Compound & Space group & Case & experiment & Theory & Remark & Result \\
\hline
ThCr2Si2-type TbFe₂Ge₂ & I4/mmm, tetragonal & - & - & PBEsol+DMFT & - & γ 18.660 mJ/(mol K²) \\
Cu2MgSn3S8 & R-3m & - & - & r2SCAN & - & S$_{vib}$ at 50 K 43 J/(mol K); S$_{vib}$ at 100 K 130 J/(mol K); S$_{vib}$ at 200 K 294 J/(mol K); S$_{vib}$ at 298 K 414 J/(mol K); S$_{vib}$ at 600 K 647 J/(mol K); S$_{vib}$ at 1000 K 822 J/(mol K) \\
La5Ni2Al & I4/mcm & - & - & r2SCAN & - & E$_{hull}$ 48 meV/atom; E$_{coh}$ per atom 4.31 eV per atom; N(E$_F$) 0.81 per eV per atom; bare linear specific-heat coefficient γ$_b$ 15.36 mJ/(mol K²); ρ 6.34 g cm⁻³ \\
LaMg$_5$Pd$_2$ & Immm & - & - & r2SCAN & - & E$_{hull}$ 23 meV/atom; E$_{coh}$ per atom 3.04 eV per atom; N(E$_F$) 0.57 per eV per atom; bare linear specific-heat coefficient γ$_b$ 10.72 mJ/(mol K²); ρ 4.45 g cm⁻³ \\
La$_3$RuTe$_2$ & I4/mmm & - & - & r2SCAN+rVV10 & - & E$_{hull}$ 47 meV/atom; E$_{coh}$ per atom 5.33 eV per atom; N(E$_F$) 0.44 per eV per atom; bare linear specific-heat coefficient γ$_b$ 6.18 mJ/(mol K²); ρ 6.76 g cm⁻³; energy of formation including the spin-orbit interaction -1.261 eV per atom \\
RuPdZnSn & Pmmm & - & - & r2SCAN & - & E$_{hull}$ 86 meV/atom; E$_{coh}$ per atom 4.06 eV per atom; N(E$_F$) 0.38 per eV per atom; bare linear specific-heat coefficient γ$_b$ 3.56 mJ/(mol K²); ρ 10.58 g cm⁻³; energy of formation including the spin-orbit interaction -0.271 eV per atom \\
La$_6$RuRh & R-3 & - & - & r2SCAN & - & E$_{hull}$ 70 meV/atom; E$_{coh}$ per atom 4.73 eV per atom; N(E$_F$) 0.94 per eV per atom; bare linear specific-heat coefficient γ$_b$ 17.68 mJ/(mol K²); ρ 6.15 g cm⁻³ \\
MgHfCo$_4$ & F-43m & - & - & r2SCAN & - & E$_{hull}$ 10 meV/atom; E$_{coh}$ per atom 4.66 eV per atom; N(E$_F$) 1.20 per eV per atom; bare linear specific-heat coefficient γ$_b$ 16.98 mJ/(mol K²); ρ 9.12 g cm⁻³; energy of formation including the spin-orbit interaction -0.162 eV per atom \\
CoNi$_2$Cu$_2$ & P-3m1 & - & - & PBEsol+DMFT & - & γ 48.800 mJ/(mol K²) \\
Ti6Al2P & P-62m & - & - & PBEsol+DMFT & - & γ 17.793 mJ/(mol K²) \\
GaTiSbO$_6$ & P4$_2$nm & - & - & r2SCAN & - & S$_{vib}$ at 50 K 5.4 J/(mol K); S$_{vib}$ at 100 K 27.0 J/(mol K); S$_{vib}$ at 200 K 87.3 J/(mol K); S$_{vib}$ at 298 K 144.9 J/(mol K); S$_{vib}$ at 600 K 275.4 J/(mol K); S$_{vib}$ at 1000 K 384.3 J/(mol K) \\
CaMn$_2$NP & - & (100) slab, roughly 7 angstroms thick, using the ordered phase's crystallographic axes, outermost manganese atoms replaced by zinc & - & PBEsol+DMFT & - & γ 19.270 mJ/(mol K²) \\
Zr$_2$Pd$_9$In & I4mm & - & - & r2SCAN & - & E$_{hull}$ 39 meV/atom; E$_{coh}$ per atom 4.94 eV per atom; N(E$_F$) 0.40 per eV per atom; bare linear specific-heat coefficient γ$_b$ 11.3 mJ/(mol K²); ρ 10.83 g cm⁻³ \\
Ba2Ag6Zn3 & P-62m & - & - & r2SCAN & - & E$_{hull}$ 90 meV/atom; E$_{coh}$ per atom 2.47 eV per atom; N(E$_F$) 0.36 per eV per atom; bare linear specific-heat coefficient γ$_b$ 9.2 mJ/(mol K²); ρ 7.24 g cm⁻³ \\
Ba$_2$CdRuO$_6$ & C2/m & - & - & r2SCAN & - & E$_{hull}$ 6 meV/atom; E$_{coh}$ per atom 4.84 eV per atom; N(E$_F$) 0.75 per eV per atom; bare linear specific-heat coefficient γ$_b$ 17.7 mJ/(mol K²); ρ 6.77 g cm⁻³ \\
PdZn$_2$ & Cmcm & - & - & r2SCAN & - & E$_{hull}$ 2 meV/atom; E$_{coh}$ per atom 2.80 eV per atom; N(E$_F$) 0.23 per eV per atom; bare linear specific-heat coefficient γ$_b$ 1.59 mJ/(mol K²); ρ 9.41 g cm⁻³ \\
FeCu2Al4 & Fmmm & - & - & PBEsol+DMFT & - & γ 10.934 mJ/(mol K²) \\
L10 NiPt & P4/mmm & - & Pt0.5Ni0.5 (alloy, disordered fcc, Fm-3m): Sommerfeld coefficient = 12.81 mJ/(mol K²) (polycrystal, disordered, low-temperature specific heat) & PBEsol+DMFT & - & γ 14.276 mJ/(mol K²) \\
Pt$_4$Co & I4/m & - & - & PBEsol+DMFT & - & γ 63.85 mJ/(mol K²) \\
1T-NiTe$_2$ & - & - & heat capacity = 75.93 J/(mol K) (CdI2 type, 298.15 K, calorimetry), standard entropy = 120.3 J/(mol K) (CdI2 type, 298.15 K, relative to 0 K, zero-point entropy excluded, calorimetry) & PET-OMAD-S (machine-learned potential) & - & isotropically averaged linear thermal expansion coefficient (TEC) at 300 K 16.57 10⁻⁶/K; Grüneisen constant γ at 300 K 1.810; heat capacity at 300 K under constant pressure 73.77 J/(mol K); entropy (298.15 K) 118.05 J/(mol K) \\
Zn3BeTe4 & I-42m & - & - & r2SCAN+rVV10 & - & S$_{vib}$ at 50 K 44.0 J/(mol K); S$_{vib}$ at 100 K 116.0 J/(mol K); S$_{vib}$ at 200 K 223.2 J/(mol K); S$_{vib}$ at 298 K 295.2 J/(mol K); S$_{vib}$ at 600 K 429.6 J/(mol K); S$_{vib}$ at 1000 K 530.4 J/(mol K) \\
Rb$_2$CoF$_6$ & Fm-3m & - & - & r2SCAN+U & - & S$_{vib}$ at 50 K 38.7 J/(mol K); S$_{vib}$ at 100 K 99.0 J/(mol K); S$_{vib}$ at 200 K 192.6 J/(mol K); S$_{vib}$ at 298 K 263.7 J/(mol K); S$_{vib}$ at 600 K 405.9 J/(mol K); S$_{vib}$ at 1000 K 516.6 J/(mol K) \\
calciborite (CaB2O4) & Pccn & - & CaB2O4 (Pbcn): standard entropy = 104.85 J/(mol K) (single crystal, 298 K) & r2SCAN & - & S$_{vib}$ at 50 K 3.5 J/(mol K); S$_{vib}$ at 100 K 16.8 J/(mol K); S$_{vib}$ at 200 K 51.8 J/(mol K); S$_{vib}$ at 298 K 85.4 J/(mol K); S$_{vib}$ at 600 K 170.1 J/(mol K); S$_{vib}$ at 1000 K 248.5 J/(mol K) \\
a-Ge$_{26}$Si$_{39}$Te$_{35}$ & - & - & - & r2SCAN+rVV10 & a learned potential made the glass & S$_{vib}$ at T = 300 K 4.19 k_B per atom; zero-point energy 36.7 meV/atom \\